C₁₄H₁₆CoO₉ (space group P1̄, no. 2); r²SCAN+rVV10; cobalt 3d occupation number per atom: 7.2; barycentre of the filled part of the Co 3d band referenced to the valence band edge E_v: -1.97 eV; hydrogen 1s occupation number per atom: 0.6; barycentre of the filled part of the H 1s band referenced to the valence band edge E_v: -7.29 eV; carbon 2p occupation number per atom: 2.6; barycentre of the filled part of the C 2p band referenced to the valence band edge E_v: -6.05 eV
La₅YN₆ (space group C2/m, no. 12); r²SCAN; lanthanum 5d occupation number per atom: 1.5; barycentre of the filled part of the La 5d band referenced to the valence band edge E_v: -1.69 eV; lanthanum 4f occupation number per atom: 0.2; barycentre of the filled part of the La 4f band referenced to the valence band edge E_v: -1.16 eV; yttrium 4d occupation number per atom: 1.4; barycentre of the filled part of the Y 4d band referenced to the valence band edge E_v: -1.54 eV
Hf4PdGa3 (space group Pmm2); r²SCAN; hafnium 5d occupation number per atom: 2.9; mean energy of the filled hafnium 5d states measured from the Fermi level: -2.01 eV; palladium 4d occupation number per atom: 9.1; mean energy of the filled palladium 4d states measured from the Fermi level: -4.25 eV; gallium 4s occupation number per atom: 1.0; mean energy of the filled gallium 4s states measured from the Fermi level: -6.95 eV
Li₃Rh₃GeO₈ (space group R3̄m, no. 166); r²SCAN; rhodium 4d occupation number per atom: 7.3; barycentre of the filled part of the Rh 4d band referenced to the valence band edge E_v: -2.33 eV; germanium 4s occupation number per atom: 0.7; barycentre of the filled part of the Ge 4s band referenced to the valence band edge E_v: -8.16 eV; germanium 4p occupation number per atom: 0.9; barycentre of the filled part of the Ge 4p band referenced to the valence band edge E_v: -6.20 eV
Ta₆CrRu₅ (space group Cmmm, no. 65); r²SCAN; tantalum 5d occupation number per atom: 3.8; mean energy of the filled tantalum 5d states measured from the Fermi level: -3.62 eV; chromium 3d occupation number per atom: 5.3; mean energy of the filled chromium 3d states measured from the Fermi level: -2.20 eV; ruthenium 4d occupation number per atom: 7.3; mean energy of the filled ruthenium 4d states measured from the Fermi level: -3.80 eV
Ce3Si6N11 (space group P4bm); r²SCAN; cerium 5d occupation number per atom: 1.3; barycentre of the filled part of the Ce 5d band referenced to the valence band edge E_v: -4.54 eV; cerium 4f occupation number per atom: 1.2; barycentre of the filled part of the Ce 4f band referenced to the valence band edge E_v: -0.51 eV; silicon 3p occupation number per atom: 1.1; barycentre of the filled part of the Si 3p band referenced to the valence band edge E_v: -6.79 eV
ScCu₂Ga₃ (space group Immm, no. 71); r²SCAN; gallium 4p occupation number per atom: 2.4; mean energy of the filled gallium 4p states measured from the Fermi level: -3.54 eV
cubic LaTiO₃; r²SCAN+U; oxygen 2p occupation number per atom: 4.9; mean energy of the filled oxygen 2p states measured from the Fermi level: -6.22 eV
BaFe4P12 (space group Im-3); r²SCAN; barium 5p occupation number per atom: 5.9; mean energy of the filled barium 5p states measured from the Fermi level: -12.47 eV; iron 3d occupation number per atom: 7.0; mean energy of the filled iron 3d states measured from the Fermi level: -1.47 eV; phosphorus 3p occupation number per atom: 3.5; mean energy of the filled phosphorus 3p states measured from the Fermi level: -3.90 eV
LaRh₂As₂ (space group P4/nmm, no. 129); r²SCAN; arsenic 4s occupation number per atom: 1.5; mean energy of the filled arsenic 4s states measured from the Fermi level: -11.86 eV; arsenic 4p occupation number per atom: 3.4; mean energy of the filled arsenic 4p states measured from the Fermi level: -4.20 eV
Tb3Au3Sb4 (space group I-43d); r²SCAN; antimony 5p occupation number per atom: 3.7; barycentre of the filled part of the Sb 5p band referenced to the valence band edge E_v: -2.66 eV
Ba₅InGa₅ (space group P6̄m2, no. 187); r²SCAN; barium 5p occupation number per atom: 6.0; mean energy of the filled barium 5p states measured from the Fermi level: -14.34 eV; indium 5s occupation number per atom: 1.6; mean energy of the filled indium 5s states measured from the Fermi level: -4.68 eV; indium 5p occupation number per atom: 3.6; mean energy of the filled indium 5p states measured from the Fermi level: -0.59 eV
BaIr2SnSb (space group P21/m); r²SCAN; tin 5p occupation number per atom: 2.7; mean energy of the filled tin 5p states measured from the Fermi level: -3.25 eV; antimony 5s occupation number per atom: 1.6; mean energy of the filled antimony 5s states measured from the Fermi level: -10.18 eV; antimony 5p occupation number per atom: 3.5; mean energy of the filled antimony 5p states measured from the Fermi level: -4.04 eV
Sc₃IrO (space group Pm3̄m, no. 221); r²SCAN; scandium 3d occupation number per atom: 1.8; mean energy of the filled scandium 3d states measured from the Fermi level: -2.22 eV; iridium 5d occupation number per atom: 8.1; mean energy of the filled iridium 5d states measured from the Fermi level: -2.38 eV; oxygen 2p occupation number per atom: 4.9; mean energy of the filled oxygen 2p states measured from the Fermi level: -7.13 eV
PtIn₄Ga (space group I4₁/amd, no. 141); r²SCAN; gallium 4s occupation number per atom: 1.1; mean energy of the filled gallium 4s states measured from the Fermi level: -6.51 eV; gallium 4p occupation number per atom: 2.4; mean energy of the filled gallium 4p states measured from the Fermi level: -3.51 eV
La2Ni4AlP3 (space group P-4m2); r²SCAN; lanthanum 5d occupation number per atom: 2.4; mean energy of the filled lanthanum 5d states measured from the Fermi level: -3.12 eV; lanthanum 4f occupation number per atom: 0.2; mean energy of the filled lanthanum 4f states measured from the Fermi level: -2.11 eV; nickel 3d occupation number per atom: 8.9; mean energy of the filled nickel 3d states measured from the Fermi level: -2.15 eV
Ta₃NiAl₂N (space group Fd3̄m, no. 227); r²SCAN; nitrogen 2p occupation number per atom: 4.0; mean energy of the filled nitrogen 2p states measured from the Fermi level: -6.60 eV
Ce₂Te₇O₁₇Br₂ (space group P2/c, no. 13); r²SCAN; cerium 5d occupation number per atom: 1.4; barycentre of the filled part of the Ce 5d band referenced to the valence band edge E_v: -3.56 eV; cerium 4f occupation number per atom: 0.9; barycentre of the filled part of the Ce 4f band referenced to the valence band edge E_v: -2.10 eV; tellurium 5s occupation number per atom: 1.4; barycentre of the filled part of the Te 5s band referenced to the valence band edge E_v: -8.46 eV
Ba3MnRu2O9 (space group P-3m1); r²SCAN+U; oxygen 2p occupation number per atom: 5.1; barycentre of the filled part of the O 2p band referenced to the valence band edge E_v: -2.95 eV
Ti₂Pd₃Au₄ (space group C2/m, no. 12); r²SCAN; titanium 3d occupation number per atom: 2.8; mean energy of the filled titanium 3d states measured from the Fermi level: -2.30 eV; palladium 4d occupation number per atom: 9.3; mean energy of the filled palladium 4d states measured from the Fermi level: -3.06 eV; gold 5d occupation number per atom: 9.6; mean energy of the filled gold 5d states measured from the Fermi level: -4.97 eV
Sr₆PtAu₅ (space group Cmmm, no. 65); r²SCAN; platinum 5d occupation number per atom: 9.6; mean energy of the filled platinum 5d states measured from the Fermi level: -2.59 eV; gold 5d occupation number per atom: 9.9; mean energy of the filled gold 5d states measured from the Fermi level: -4.67 eV
Y₃MgN (space group Cmmm, no. 65); r²SCAN; yttrium 4d occupation number per atom: 2.0; mean energy of the filled yttrium 4d states measured from the Fermi level: -1.44 eV; nitrogen 2p occupation number per atom: 4.2; mean energy of the filled nitrogen 2p states measured from the Fermi level: -3.67 eV
As (space group P3̄m1, no. 164); r²SCAN+rVV10; arsenic 4s occupation number per atom: 1.8; mean energy of the filled arsenic 4s states measured from the Fermi level: -11.17 eV; arsenic 4p occupation number per atom: 3.2; mean energy of the filled arsenic 4p states measured from the Fermi level: -4.12 eV
Rb4KNp3O12 (space group I4/mmm); r²SCAN+U; neptunium 5f occupation number per atom: 3.6; barycentre of the filled part of the Np 5f band referenced to the valence band edge E_v: -1.58 eV; oxygen 2p occupation number per atom: 4.6; barycentre of the filled part of the O 2p band referenced to the valence band edge E_v: -2.05 eV
Ta5Al3 (space group Cmmm); r²SCAN; tantalum 5d occupation number per atom: 4.1; mean energy of the filled tantalum 5d states measured from the Fermi level: -2.04 eV; aluminum 3p occupation number per atom: 2.3; mean energy of the filled aluminum 3p states measured from the Fermi level: -3.23 eV
C₁₃H₁₄N₂O (space group P1̄, no. 2); r²SCAN+rVV10; nitrogen 2p occupation number per atom: 3.5; barycentre of the filled part of the N 2p band referenced to the valence band edge E_v: -4.63 eV
Ti5AlPb2 (space group I4/mcm); r²SCAN; lead 6p occupation number per atom: 3.2; mean energy of the filled lead 6p states measured from the Fermi level: -2.86 eV
RbKIn₂Pb₂ (space group P4mm, no. 99); r²SCAN; indium 5p occupation number per atom: 1.8; mean energy of the filled indium 5p states measured from the Fermi level: -3.16 eV; lead 6s occupation number per atom: 1.6; mean energy of the filled lead 6s states measured from the Fermi level: -8.36 eV; lead 6p occupation number per atom: 2.9; mean energy of the filled lead 6p states measured from the Fermi level: -1.97 eV
La₂Pt₂Zn (space group P4/mbm, no. 127); r²SCAN; zinc 3d occupation number per atom: 10; mean energy of the filled zinc 3d states measured from the Fermi level: -7.14 eV
Zr4Ir3Pd (space group Pm); r²SCAN; zirconium 4d occupation number per atom: 2.9; mean energy of the filled zirconium 4d states measured from the Fermi level: -2.75 eV; iridium 5d occupation number per atom: 8.0; mean energy of the filled iridium 5d states measured from the Fermi level: -3.09 eV; palladium 4d occupation number per atom: 9.2; mean energy of the filled palladium 4d states measured from the Fermi level: -3.90 eV
La₄PdAl₁₂ (space group Im3̄m, no. 229); r²SCAN; aluminum 3p occupation number per atom: 2.0; mean energy of the filled aluminum 3p states measured from the Fermi level: -2.91 eV
NpI₃Cl (space group Cmcm, no. 63); r²SCAN+rVV10; neptunium 6d occupation number per atom: 2.2; neptunium 5f occupation number per atom: 4.0; barycentre of the filled part of the Np 5f band referenced to the valence band edge E_v: -0.91 eV; iodine 5p occupation number per atom: 5.1; barycentre of the filled part of the I 5p band referenced to the valence band edge E_v: -1.55 eV; chlorine 3p occupation number per atom: 5.2